Computed values

According to PET-OMat-S (machine-learned potential), Co₂Ge (space group Pnma, No. 62) has a ΔHf of -0.15 eV atom⁻¹.

According to r²SCAN+rVV10, CsZnScTe2Se (space group Cmcm) has an electron effective mass along a of 0.29 m_0, a me* along c of 2.2 m_0 and an effective electron mass in the b direction of 6.0 m_0.

At the r2SCAN level, ZnRhHf₄ (space group P4/mmm, No. 123) (biaxial ε∥ = +2%, (001) plane) shows a perpendicular strain ε⊥ along the (001) normal of -2.236 %.

At the r2SCAN level, Na2ScBO4 (space group I-4) shows a conduction-band effective mass of 0.55 m_0.

At the r2SCAN level, Au₄AgPt₂ (space group P1, No. 1) shows a DOS at the Fermi level of 0.36 per eV per atom.

At the r2SCAN level, In₅Fe₂Y₄ (space group P2/m, No. 10) shows a magnetic moment per atom of 0.00 μB per atom.

According to r2SCAN, orthorhombic Ta₂Bi₂SrO₉ (space group Cmc2₁, No. 36) (remark: signs depend on the cell's orientation) has a 33 component of the linear electro-optic tensor r of 17.1 pm/V, a 23 component of the linear electro-optic tensor r of 13.4 pm/V, a 42 component of the linear electro-optic tensor r of 12.1 pm/V, a 13 component of the linear electro-optic tensor r of 2.42 pm/V and a 51 component of the linear electro-optic tensor r of -0.87 pm/V.

At the r2SCAN level, Au₃Zr (space group Pmmn, No. 59) shows a C44 of 60.6 GPa, a C55 of 35.9 GPa and a C66 of 38.6 GPa.

At the r²SCAN with HSE06 band edges level, the As_Ta defect in orthorhombic Ta₃N₅ (Wyckoff site 8f, x = 0, y = 0.13, z = 0.56, chemical potentials fixed by the decomposition phases) (remark: further charges may be stable) shows a midgap formation energy of 4.13 eV.

According to r2SCAN, Y2RhAuGa4 (space group Amm2) has a bare Drude plasma energy of 3.97 eV, a smallest principal Drude plasma energy ħω_p of 3.33 eV, a lowest-energy plasmon of 14.19 eV, a solar absorptance αs (opaque) of 45 %, a T_vis of a 10 nm film of 25 % and a hyperbolic bandwidth of 0.00 eV.

According to BEEF-vdW, Pd8Te (space group I4/mmm) (+0.75% uniaxial strain along [110]) has a density of states N(E) averaged over approximately EF ± 0.2 eV of 1.045 states/eV per atom.

At the r²SCAN+rVV10 with HSE06 band edges level, Fm-3m TiN(100) on Pm-3m Na3OCl(100), fit 2 (remark: this method failed a lab check: a barrier's change between two metals on one substrate) shows a Schottky barrier Φn of 0.107 eV and a Schottky barrier Φp of 3.55 eV.

According to HISS, TiMoSSe3 (space group P3m1) (+1.6% biaxial strain in the (0001) plane, other dimensions held) (remark: doubtful) has a computed energy gap of 0.27 eV.

At the r2SCAN level, cubic SrF₂ shows an incompressibility of 74 GPa. Experimentally, it has a bulk modulus of 69.87 GPa (fluorite, 300 K, adiabatic, ultrasonic pulse).

According to HSE06 + spin-orbit coupling, electrons in In2GaAlTe4 (space group C2) has a Seebeck coefficient S at T = 600 K and doping concentration 1e+18 cm⁻³ of -648 μV K⁻¹, a Seebeck coefficient S at T = 600 K and doping concentration 1e+19 cm⁻³ of -467 μV K⁻¹, a Seebeck coefficient S at T = 600 K and doping concentration 1e+20 cm⁻³ of -274 μV K⁻¹ and a Seebeck coefficient S at T = 600 K and doping concentration 1e+21 cm⁻³ of -90 μV K⁻¹.

At the r2SCAN level, Sn₃Pd₂Ca₃ (space group C2/m, No. 12) shows a 3d-projected local density of states at the Fermi level per eV per calcium atom of 0.24, a 4d-projected local density of states at the Fermi level per eV per palladium atom of 0.25, a 5s-projected local density of states at the Fermi level per eV per tin atom of 0.057 and a 5p-projected local density of states at the Fermi level per eV per tin atom of 0.57.

According to r2SCAN, Zn₃Ag₈Ba₃ (space group Immm, No. 71) has a ρλ figure of merit along the worst transport axis of 32.3 ×10⁻¹⁶ Ω m².

At the PBEsol+DMFT level, CuSrLiF₆ (space group P312, No. 149) (under uniaxial strain of +2.25% in the [11̄00] direction, other dimensions fixed) shows a highest long-lived on-site d-electron moment in the paramagnetic (PM) phase of 1.792 μ_B and a maximum equal-time d-shell moment of 1.840 μ_B.

According to r2SCAN, K on CdS(0001) has a γ_int of -2.07 J m⁻².

At the r2SCAN level, Li₃SbO₃ (space group I4̄3m, No. 217) shows an incompressibility of 59 GPa.

According to r²SCAN+rVV10, Fm-3m Pt(111) on F-43m BeSe(110), fit 2 (remark: this method failed a lab check: work of separation) has an interfacial work of separation of 1.58 J m⁻².

According to HSEsol+SOC, the (112̄0) surface of BaSiF₆ (space group R3̄m, No. 166) (slab thickness = 14.4 Å) (remark: doubtful: it includes the strain energy of another functional's geometry) has a specific surface energy of 0.29 J m⁻².

At the r2SCAN level, AlLu₂Si₂ (space group Immm, No. 71) shows a 5d-projected local density of states at the Fermi level per eV per lutetium atom of 0.68, a 4f-projected local density of states at the Fermi level per eV per lutetium atom of 0.004, a 3p-projected local density of states at the Fermi level per eV per aluminum atom of 0.15 and a 3p-projected local density of states at the Fermi level per eV per silicon atom of 0.20.

At the HSE06 level, Zn2Ni3O8 (space group C2/m) shows a HSE06 maximum zone-center phonon frequency without the non-analytical term correction of 727 1/cm, an integrated molar absorption coefficient of the strongest IR line at the HSE06 level of 1895 km/mol per formula unit, a HSE06 total integrated infrared absorption intensity per unit volume of 61.89 km/mol per Å³ and a fraction of the total IR intensity in the strongest line (HSE06) of 24 %.

According to HSE06, Chevrel-phase Mo₆NpSe₈ (space group R3̄, No. 148) (biaxial ε∥ = +1%, (0001) plane) has a largest local spin magnetic moment μ_spin of 3.319 μ_B.

At the r2SCAN level, skutterudite Co₂Ge₃S₃ (space group R3̄, No. 148) shows a computed energy gap of 0.75 eV.

At the r²SCAN+SOC level, Pd₂Pt₄Nb (space group C2/m, No. 12) shows a volume of 15.3 A^3/atom.

At the r²SCAN + spin-orbit coupling level, hole carriers in ordered ZnTe₀.₂₅Se₀.₇₅ (space group R3m, No. 160) (remark: The undoped crystal's own electrons and holes change the coefficient by 10 μV/K or more up to 10¹⁸ per cm³ at 900 K, and the second set's often at heavier doping and lower temperature too. Those values hang on the gap, and on giving electrons and holes the same relaxation time. r2SCAN usually makes a gap too narrow. HSE06 gives these bands a gap of 1.24 eV) shows a Seebeck coefficient S at T = 600 K and doping concentration 1e+18 cm⁻³ of 477 μV K⁻¹, a Seebeck coefficient S at T = 600 K and doping concentration 1e+19 cm⁻³ of 280 μV K⁻¹ and a Seebeck coefficient S at T = 600 K and doping concentration 1e+20 cm⁻³ of 95 μV K⁻¹.

According to r²SCAN+rVV10, the (110) surface of Cs2Cu2In2Te5 (space group I-4) has a specific surface energy of 0.31 J m⁻².

According to r²SCAN+rVV10, Ni₂AsTe₂ (space group P6₃/mmc, No. 194) has a ΔHf of -0.26 eV atom⁻¹.

According to HSE06, the (101̄1) surface of Zn₂BaF₆ (space group P3̄1m, No. 162) (F-terminated, with F and Zn beneath, from the bulk band edges) has a surface electron affinity χ of 2.13 eV.

According to PBEsol, the (11-20) surface of Ti2TaNbC3 (space group R3m) (6.2 Å film) has a specific surface energy of 3.51 J m⁻².